Simulation summary

At the PET-MAD-S 1.6 (machine-learned potential) level, cubic intermetallic KNaCdSn (space group F-43m) shows a cell volume V of 431.5 Å³, a number of atoms in the cell of 16 and a volume per atom of 26.97 Å³.
According to PBEsol, hexagonal intermetallic SrCuAg (space group P-6m2) has a cell volume V of 70.40 Å³ and a number of atoms in the cell of 3.